crystal & space group & theory & result \\
\hline
Ta3W2Fe & P4/mmm & r2SCAN & energy above hull 39 meV/atom; cohesive energy 7.48 eV/atom; states at Fermi level 0.51 per eV per atom; unenhanced Sommerfeld coefficient 7.26 mJ/(mol K²); density 16.63 g/cm³; formation energy with spin-orbit coupling -0.066 eV/atom \\
GeC3 & Imm2 & PBEsol & mean linear thermal expansion coefficient at 300 K 2.568 10⁻⁶/K; mean Grüneisen parameter at 300 K 0.820; heat capacity at constant pressure at 300 K 50.92 J/(mol K); entropy at 298.15 K 35.752 J/(mol K) \\